Within r2SCAN, SrIrIn3 (space group Imma) is found to have an unscreened intraband plasma energy of 2.11 eV, a smallest principal value of unscreened ħω_p of 1.96 eV, a lowest plasmon energy of 11.05 eV, a percentage of solar radiation absorbed by an opaque slab of 50 %, a daylight transmittance of a 10 nm film of 26 % and a hyperbolic bandwidth of 0.00 eV. Within r2SCAN, Hf2ZrPd4Si4 (space group Immm) is found to have an unscreened intraband plasma energy of 1.83 eV, a smallest principal value of unscreened ħω_p of 1.25 eV, a lowest plasmon energy of 18.55 eV, a percentage of solar radiation absorbed by an opaque slab of 48 %, a daylight transmittance of a 10 nm film of 26 % and a hyperbolic bandwidth of 0.00 eV. As4 Cu2 Ge1 Sn1 (space group I-4) was studied in r2SCAN, where its unscreened intraband plasma energy equals 4.05 eV, its smallest principal value of unscreened ħω_p equals 3.98 eV, its lowest plasmon energy equals 16.12 eV, its percentage of solar radiation absorbed by an opaque slab equals 54 %, its daylight transmittance of a 10 nm film equals 50 % and its hyperbolic bandwidth equals 0.00 eV. Au1 Pd1 Pt1 (space group C2/m) was studied in r2SCAN, where its unscreened intraband plasma energy equals 4.88 eV, its smallest principal value of unscreened ħω_p equals 3.89 eV, its plasmonic figure of merit −ε′/ε″ at 633 nm equals 0.85, its percentage of solar radiation absorbed by an opaque slab equals 27 %, its daylight transmittance of a 10 nm film equals 24 % and its hyperbolic bandwidth equals 0.00 eV. Within r2SCAN, ZrPdCuAl (space group P-6m2) is found to have an unscreened intraband plasma energy of 3.53 eV, a smallest principal value of unscreened ħω_p of 2.39 eV, a lowest plasmon energy of 14.08 eV, a percentage of solar radiation absorbed by an opaque slab of 48 %, a daylight transmittance of a 10 nm film of 26 % and a hyperbolic bandwidth of 0.00 eV. Ag3 Ga1 Zn12 (space group P4/mmm) was studied in r2SCAN, where its unscreened intraband plasma energy equals 8.66 eV, its smallest principal value of unscreened ħω_p equals 7.95 eV, its lowest plasmon energy equals 11.50 eV, its plasmonic figure of merit −ε′/ε″ at 633 nm equals 2.7, its percentage of solar radiation absorbed by an opaque slab equals 12 % and its daylight transmittance of a 10 nm film equals 20 %. Al3 Pt1 Y1 (space group P21/m) was studied in r2SCAN, where its unscreened intraband plasma energy equals 4.51 eV, its smallest principal value of unscreened ħω_p equals 3.13 eV, its lowest plasmon energy equals 15.78 eV, its plasmonic figure of merit −ε′/ε″ at 633 nm equals 0.05, its percentage of solar radiation absorbed by an opaque slab equals 41 % and its daylight transmittance of a 10 nm film equals 23 %. HfNb2Te2 (space group I4/mmm) was studied in r²SCAN+rVV10, where its unscreened intraband plasma energy equals 3.55 eV, its smallest principal value of unscreened ħω_p equals 1.64 eV, its lowest plasmon energy equals 19.15 eV, its percentage of solar radiation absorbed by an opaque slab equals 52 %, its daylight transmittance of a 10 nm film equals 26 % and its hyperbolic bandwidth equals 0.00 eV.